First-principles data

crystal & functional & remark & result \\
\hline
Cm ScAl3N4(010) [wurtzite (11-20)] on Pnma LaYO3(110) & r2SCAN+rVV10 with HSE06 band edges & - & valence band lineup (ScAl$_{3}$N$_{4}$ measured from LaYO$_{3}$) 0.71 eV; conduction band lineup (ScAl$_{3}$N$_{4}$ measured from LaYO$_{3}$) -0.61 eV \\
rhombohedral nickel bromide (0001)/indium monoselenide (0001) [P$\bar{6}$m2] & r2SCAN+rVV10 with HSE06 band edges & - & valence band lineup (NiBr$_{2}$ measured from InSe) -1.44 eV; conduction band lineup (NiBr$_{2}$ measured from InSe) 0.74 eV \\
Fm-3m Rb2O(111) on P3221 SiO2(10-10) & r2SCAN+rVV10 with HSE06 band edges & - & valence band lineup (Rb$_{2}$O measured from SiO$_{2}$) 4.47 eV; conduction band lineup (Rb$_{2}$O measured from SiO$_{2}$) -0.652 eV \\
cubic NbRuSb (110)/cubic calcium selenide (100) & r2SCAN+rVV10 with HSE06 band edges & - & valence band lineup (NbRuSb measured from CaSe) 1.53 eV; conduction band lineup (NbRuSb measured from CaSe) -0.322 eV \\
tetragonal Cu$_{2}$CdSiTe$_{4}$ (001)/cubic lead sulfide (100) & r2SCAN+rVV10 with HSE06 band edges & - & valence band lineup (Cu$_{2}$CdSiTe$_{4}$ measured from PbS) 0.32 eV \\
tetragonal AlGaAs$_{2}$ (112) [zincblende (110)]/cubic gallium nitride (110) & r2SCAN+rVV10 with HSE06 band edges & - & valence band lineup (AlGaAs$_{2}$ measured from GaN) 1.53 eV; conduction band lineup (AlGaAs$_{2}$ measured from GaN) 0.28 eV \\
tetragonal copper indium diselenide (101)/tetragonal zinc tin phosphide (101), lattice match 2 & HSE06 & this method missed its lab check & valence band lineup (CuInSe$_{2}$ measured from ZnSnP$_{2}$) -0.10 eV; conduction band lineup (CuInSe$_{2}$ measured from ZnSnP$_{2}$) -1.09 eV \\
tetragonal AlInP$_{2}$ (112) [zincblende (110)]/cubic SiGe (110), lattice match 2 & r2SCAN+rVV10 with HSE06 band edges & not checked against measurements & valence band lineup (AlInP$_{2}$ measured from SiGe) -1.00 eV \\
trigonal Cs$_{2}$PtC$_{2}$ (10$\bar{1}$0)/cubic indium phosphide (110) & r2SCAN+rVV10 with HSE06 band edges & - & valence band lineup (Cs$_{2}$PtC$_{2}$ measured from InP) 1.61 eV; conduction band lineup (Cs$_{2}$PtC$_{2}$ measured from InP) 1.74 eV \\
gallium selenide (0001) [P$\bar{6}$m2]/cubic cesium tellurium chloride (111) & r2SCAN+rVV10 with HSE06 band edges & - & valence band lineup (GaSe measured from Cs$_{2}$TeCl$_{6}$) 1.23 eV; conduction band lineup (GaSe measured from Cs$_{2}$TeCl$_{6}$) -0.174 eV \\
P63/mmc MoSe2(0001) on R3m GeTe(11-20) & r2SCAN+rVV10 with HSE06 band edges & - & valence band lineup (MoSe$_{2}$ measured from GeTe) -0.572 eV; conduction band lineup (MoSe$_{2}$ measured from GeTe) 0.124 eV \\
Cmcm Sr2Ta2O7(010) on F-43m CuBr(110) & r2SCAN+rVV10 with HSE06 band edges & - & valence band lineup (Sr$_{2}$Ta$_{2}$O$_{7}$ measured from CuBr) -2.50 eV; conduction band lineup (Sr$_{2}$Ta$_{2}$O$_{7}$ measured from CuBr) -0.33 eV \\
orthorhombic neodymium scandate (101)/cubic germanium (100), lattice match 3 & r2SCAN+rVV10 with HSE06 band edges & 4f levels left out & valence band lineup (NdScO$_{3}$ measured from Ge) -3.16 eV; conduction band lineup (NdScO$_{3}$ measured from Ge) 2.29 eV \\
orthorhombic BiCuS$_{2}$ (100)/trigonal tellurium (10$\bar{1}$0) & r2SCAN+rVV10 with HSE06 band edges & - & valence band lineup (BiCuS$_{2}$ measured from Te) -0.33 eV \\
triclinic HZO (001) [baddeleyite (001)]/cubic zinc sulfide (110), lattice match 2 & r2SCAN+rVV10 with HSE06 band edges & - & valence band lineup (HfZrO$_{4}$ measured from ZnS) -1.65 eV; conduction band lineup (HfZrO$_{4}$ measured from ZnS) 0.317 eV \\
tetragonal Ca$_{4}$As$_{2}$O (001)/rhombohedral Ca$_{2}$AsI (0001), lattice match 2 & r2SCAN+rVV10 with HSE06 band edges & - & valence band lineup (Ca$_{4}$As$_{2}$O measured from Ca$_{2}$AsI) 1.39 eV; conduction band lineup (Ca$_{4}$As$_{2}$O measured from Ca$_{2}$AsI) 1.14 eV \\
rhombohedral cadmium chloride (0001)/rhombohedral magnesium cyanamide (01$\bar{1}$2) & r2SCAN+rVV10 with HSE06 band edges & - & valence band lineup (CdCl$_{2}$ measured from MgCN$_{2}$) -3.01 eV; conduction band lineup (CdCl$_{2}$ measured from MgCN$_{2}$) -3.18 eV \\
tetragonal NiSi$_{3}$P$_{4}$ (101)/hexagonal zinc oxide (11$\bar{2}$0) & r2SCAN+rVV10 with HSE06 band edges & - & valence band lineup (NiSi$_{3}$P$_{4}$ measured from ZnO) 2.20 eV; conduction band lineup (NiSi$_{3}$P$_{4}$ measured from ZnO) 0.596 eV \\
cubic calcium oxide (100)/rhombohedral RbYS$_{2}$ (0001) & r2SCAN+rVV10 with HSE06 band edges & - & valence band lineup (CaO measured from RbYS$_{2}$) -2.69 eV; conduction band lineup (CaO measured from RbYS$_{2}$) -0.599 eV \\
P-3m1 HfSe2(0001) on P63/mmc GaSe(0001) & r2SCAN+rVV10 with HSE06 band edges & - & valence band lineup (HfSe$_{2}$ measured from GaSe) -0.392 eV; conduction band lineup (HfSe$_{2}$ measured from GaSe) -1.19 eV \\
cubic rubidium oxide (110)/cubic magnesium phosphide (110) & r2SCAN+rVV10 with HSE06 band edges & - & valence band lineup (Rb$_{2}$O measured from Mg$_{3}$P$_{2}$) -0.29 eV; conduction band lineup (Rb$_{2}$O measured from Mg$_{3}$P$_{2}$) 0.22 eV \\
F-43m ZnS(110) on Ima2 Ca2Ga2O5(010) & r2SCAN+rVV10 with HSE06 band edges & - & valence band lineup (ZnS measured from Ca$_{2}$Ga$_{2}$O$_{5}$) 1.18 eV; conduction band lineup (ZnS measured from Ca$_{2}$Ga$_{2}$O$_{5}$) 0.582 eV \\
tetragonal copper indium telluride (001)/tetragonal zinc tin antimonide (100), lattice match 2 & r2SCAN+rVV10 & not checked against measurements & valence band lineup (CuInTe$_{2}$ measured from ZnSnSb$_{2}$) 0.09 eV; conduction band lineup (CuInTe$_{2}$ measured from ZnSnSb$_{2}$) 0.32 eV \\
tetragonal copper cadmium tin sulfide (001)/tetragonal barium peroxide (001) & r2SCAN+rVV10 with HSE06 band edges & - & valence band lineup (Cu$_{2}$CdSnS$_{4}$ measured from BaO$_{2}$) 0.57 eV; conduction band lineup (Cu$_{2}$CdSnS$_{4}$ measured from BaO$_{2}$) -2.21 eV \\